Calculated properties

Formula & Symmetry & Method & Remark & Result \\
\hline
Lu2CCl2 & R-3m & r2SCAN+D4 & - & unit cell volume (hexagonal axes, Z = 3) 305.1 Å³ \\
Al$_{2}$In$_{2}$NAsSb$_{2}$ & Fmm2 & MACE-MPA-0 (machine-learned potential) & doubtful: it relaxed to a cell whose proportions differ from the given one's by over 8% & unit cell volume (Z = 4) 788.3 Å³ \\
CuCdAlTe$_{3}$ & Cm & HSEsol & - & unit cell volume 348.0 Å³; number of formula units Z 2; volume per atom 29.00 Å³ \\
Ni$_{5}$Cu$_{2}$Ga$_{2}$ & C2/m & r2SCAN meta-GGA & - & unit cell volume (18 atoms) 203.9 Å³ \\
TiNi3Sb4 & P-3m1 & r2SCAN+rVV10 & - & unit cell volume 144.2 Å³; number of formula units Z 1 \\
HfSiC$_{2}$ & P6$_{3}$mc & SevenNet-0 (machine-learned potential) & - & unit cell volume 104.1 Å³; number of atoms in the cell 8 \\
W2CoOsB2 & Pmc21 & r2SCAN meta-GGA & - & unit cell volume (12 atoms) 132.2 Å³ \\
TiAl & P4/nmm & PET-MAD-S 1.6 (machine-learned potential) & doubtful: it relaxed to a cell whose proportions differ from the given one's by over 8% & unit cell volume (Z = 2) 65.91 Å³ \\
Fe2Co3Pd5 & P4/mmm & r2SCAN meta-GGA & - & unit cell volume (10 atoms) 132.0 Å³ \\
TiMoSi$_{4}$ & Amm2 & GGA-PBE & - & unit cell volume (12 atoms) 171.5 Å³ \\
rutile WO$_{2}$ & P4$_{2}$/mnm & GGA-PBE & - & unit cell volume (Z = 2) 67.69 Å³; volume per atom 11.28 Å³ \\
Sc$_{2}$S$_{3}$ & P-3m1 & r2SCAN+D3(BJ) & - & unit cell volume (Z = 1) 106.9 Å³; volume per atom 21.39 Å³ \\
CuHf$_{3}$N$_{4}$ & Pm-3m & AM05 & - & unit cell volume 87.97 Å³; number of atoms in the cell 8; volume per atom 11.00 Å³ \\
YAg2Si2 & I4/mmm & GGA-PBEsol & - & unit cell volume (10 atoms) 178.6 Å³ \\
Cd$_{2}$PdCl$_{6}$ & C2/c & r2SCAN+rVV10 & - & unit cell volume 925.9 Å³; number of formula units Z 4 \\
Ca$_{2}$Cu$_{3}$Ge & P6$_{3}$/mmc & r2SCAN meta-GGA & - & unit cell volume 208.7 Å³; number of formula units Z 2; volume per atom 17.39 Å³ \\
Ta$_{2}$O$_{5}$ & Pmmn & DFT-LDA & doubtful & unit cell volume 187.8 Å³; number of formula units Z 2 \\
CaPt$_{2}$Si & Pnma & r2SCAN meta-GGA & - & unit cell volume (Z = 4) 279.8 Å³ \\
Hg$_{3}$Te$_{2}$Cl$_{2}$ & I2$_{1}$3 & GGA-PBE & - & unit cell volume (Z = 4) 906.9 Å³ \\
Li$_{2}$PrNpO$_{2}$Se$_{2}$ & P4mm & r2SCAN meta-GGA & - & unit cell volume 146.5 Å³; number of atoms in the cell 8 \\
B2 ScAg & Pm-3m & GGA-PBEsol & - & unit cell volume 38.73 Å³; number of atoms in the cell 2 \\
Y6Zn2AlIn3 & I4mm & r2SCAN meta-GGA & - & unit cell volume 592.3 Å³; number of formula units Z 2; volume per atom 24.68 Å³ \\
Nb11Ru & Immm & GFN1-xTB (tight binding) & - & unit cell volume 441.8 Å³; number of atoms in the cell 24; volume per atom 18.41 Å³ \\
Sn$_{5}$Se$_{6}$ & R-3m & vdW-DF2 & - & unit cell volume (hexagonal axes, Z = 3) 1034 Å³ \\